crystal & space group & theory & result \\
\hline
CsRbCl$_{2}$F$_{2}$ & I4mm & DFT-r2SCAN & net moment per formula unit 0.00 μB \\
PtSnS3 & Pnma & r2SCAN+rVV10 & magnetic moment per formula unit 0.00 μB \\
BaMg2Sb2 & P-3m1 & DFT-r2SCAN & magnetic moment per formula unit 0.00 μB \\
GeVSe$_{4}$ & P2/m & r2SCAN+rVV10 & magnetic moment per formula unit 0.00 μB \\